DFT results

Calculations on Ag2BaGeSTe3 in No. 1 with r²SCAN+SOC (remark: The undoped crystal's own electrons and holes change the coefficient by 10 μV/K or more up to 10¹⁹ per cm³ at 600 K and up to 10¹⁹ at 900 K, and the second set's often at heavier doping and lower temperature too. Those values, of which some even have their sign reversed, hang on the gap, and on giving electrons and holes the same relaxation time. r2SCAN usually makes a gap too narrow. HSE06 gives these bands a gap of 0.65 eV) yield a Seebeck coefficient S of the undoped material in its most conductive direction at 300 K of 36 uV/K, a Seebeck coefficient S of the undoped material in its most conductive direction at 600 K of 20 uV/K, a Seebeck coefficient S of the undoped material in its most conductive direction at 900 K of 9 uV/K, a Seebeck coefficient α without doping (second most conductive axis, T = 300 K) of -42 uV/K, a Seebeck coefficient α without doping (second most conductive axis, T = 600 K) of -21 uV/K and a Seebeck coefficient α without doping (second most conductive axis, T = 900 K) of -23 uV/K.
Calculations on SmBi2O4Cl in P4/mmm with r²SCAN+SOC yield an intrinsic Seebeck coefficient at 900 K of -595 uV/K.
Calculations on In3AsTe3 in Cm with r²SCAN+SOC (remark: The undoped crystal's own electrons and holes change the coefficient by 10 μV/K or more up to 10¹⁸ per cm³ at 300 K, up to 10¹⁹ at 600 K and up to 10²⁰ at 900 K, and the second set's often at heavier doping and lower temperature too. Those values, of which some even have their sign reversed, hang on the gap, and on giving electrons and holes the same relaxation time. r2SCAN usually makes a gap too narrow. HSE06 gives these bands a gap of 0.37 eV) yield a thermopower S at 300 K (undoped, direction of third-highest electrical conductivity) of -219 uV/K, a thermopower S at 600 K (undoped, direction of third-highest electrical conductivity) of -161 uV/K and a thermopower S at 900 K (undoped, direction of third-highest electrical conductivity) of -150 uV/K.
Calculations on CaPSbSrZn in No. 36 with r²SCAN+SOC (remark: The undoped crystal's own electrons and holes change the coefficient by 10 μV/K or more up to 10¹⁸ per cm³ at 600 K and up to 10¹⁹ at 900 K, and the second set's often at heavier doping and lower temperature too. Those values hang on the gap, and on giving electrons and holes the same relaxation time. r2SCAN usually makes a gap too narrow. HSE06 gives these bands a gap of 0.61 eV) yield an undoped thermopower at 300 K with ∇T along a of 400 uV/K, an undoped thermopower at 600 K with ∇T along a of 228 uV/K, an undoped thermopower at 900 K with ∇T along a of 174 uV/K, an intrinsic Seebeck coefficient along the b axis at 300 K of 309 uV/K, an intrinsic Seebeck coefficient along the b axis at 600 K of 230 uV/K and an intrinsic Seebeck coefficient along the b axis at 900 K of 194 uV/K.
With HSE06+SOC, we obtain for Al3Mo in No. 12 a Seebeck coefficient S of the undoped material in its most conductive direction at 300 K of -180 uV/K, a Seebeck coefficient S of the undoped material in its most conductive direction at 600 K of -134 uV/K, a Seebeck coefficient S of the undoped material in its most conductive direction at 900 K of -130 uV/K, a Seebeck coefficient α without doping (second most conductive axis, T = 300 K) of -159 uV/K, a Seebeck coefficient α without doping (second most conductive axis, T = 600 K) of -142 uV/K and a Seebeck coefficient α without doping (second most conductive axis, T = 900 K) of -152 uV/K.
With HSE06+SOC, we obtain for ε-indium sulfide an undoped thermopower at 900 K with ∇T along a of -633 uV/K and a Seebeck coefficient along c at zero doping and T = 900 K of -604 uV/K.
With r²SCAN+SOC, we obtain for 1T-HfSe2 in P-3m1 (remark: The undoped crystal's own electrons and holes change the coefficient by 10 μV/K or more up to 10¹⁸ per cm³ at 600 K and up to 10¹⁹ at 900 K, and the second set's often at heavier doping and lower temperature too. Those values hang on the gap, and on giving electrons and holes the same relaxation time. r2SCAN usually makes a gap too narrow. HSE06 gives these bands a gap of 0.96 eV) an intrinsic Seebeck coefficient at 600 K of -7 uV/K and an intrinsic Seebeck coefficient at 900 K of -30 uV/K.